{"formula": "hexagonal GaN", "case": "lithium–sulfur complex (Li_Ga–S_N)", "xc": "HSE06 hybrid DFT", "remark": "shallow levels aren't counted", "highest stable charge [e]": 1, "lowest stable charge [e]": -1}